Formula; Space group; Case; Functional; Remark; Result
YScAu2Sn2; Pm; -; r²SCAN; -; N(EF) with SOC 0.018 per eV per atom
Fe₅Nb₂SiB₂; P4/mbm; -; r²SCAN; -; "imaginary part of the interband dielectric function at 3 eV 25; imaginary part of the interband dielectric function at 5 eV 12"
Al₂Pt₃Y; P6₃/mmc; -; r²SCAN; -; "colour parameter L* 72; color coordinate a* 5; b* (CIELAB color) 1; C* (CIELAB color) 6"
CsAlC2O6; R-3; -; HSE; -; calculated lowest direct band-gap energy E_dir 6.723 eV
InRa₂O₃F; P4/nmm; -; r²SCAN; -; "energy above the convex hull 0.0 meV/atom; cohesive energy (E_coh) 4.82 eV/atom; crystallographic density Dx 8.19 g cm⁻³; E_form (SOC) -2.709 eV/atom"
Zn₃Pt₂NiY₃; P6̄2m; -; r²SCAN; -; density of states at the Fermi level 0.72 per eV per atom
AuLaOSe; P4/nmm; -; r2SCAN+D3(BJ); -; wavenumber of the lowest-lying optical phonon at the Brillouin zone centre (negative if imaginary) -71.39 cm-1
InBa₂F₇; P2₁/c; -; r²SCAN; -; me* 0.63 m_0
GaTlHf₄N₂; P6̄m2; -; HSE; -; calculated Eg 0.0 eV
Bi₂EuCaRb₂; P4̄m2; -; r2SCAN+rVV10; -; "nearest-neighbour Ca–Bi distance 3.27 Å; nearest-neighbour Eu–Bi distance 3.27 Å; nearest-neighbour Rb–Bi distance 3.72 Å"
Sn₂ZrSe₆; P3̄m1; -; r2SCAN-L; doubtful: it includes the strain energy of another functional's geometry; enthalpy of formation -0.8 eV/atom
NbSb₂(201̄)/BeSiN₂(100); -; -; r2SCAN+rVV10 with HSE06 band edges; this method failed a lab check: a barrier's change between two metals on one substrate; "Schottky barrier height for electrons 3.43 eV; Schottky barrier height for holes 3.08 eV"
half-Heusler BiNiY; -; mobile electrons; HSE06 with spin–orbit coupling; -; "peak relaxation-time-normalized power factor at 300 K 20 ×10¹⁰ W/(m K² s); peak relaxation-time-normalized power factor at 600 K 50 ×10¹⁰ W/(m K² s); peak relaxation-time-normalized power factor at 900 K 84 ×10¹⁰ W/(m K² s)"
SnCrLaSrO₆; Pc; -; r2SCAN+U shifted to the HSE06 gap; -; "long-wavelength index of refraction 2.03; high-frequency dielectric constant 4.11; refractive index at a wavelength of 589 nm 2.07; long-wavelength birefringence 0.015; Δn(589 nm) 0.016; Abbe's number 37"
YCsS₂O₈; P3̄m1; lattice fixed to that of CsScS₂O₈; GGA-PBEsol; without LO-TO splitting; highest optical phonon frequency at Γ 1282 cm-1
SnGe3O6; R3; at 1 GPa; HSE06+BSE; -; "ground-state direct-exciton binding energy 0.473 eV; lowest bright exciton energy 3.810 eV; 589 nm refractive index with excitonic contributions included 2.295"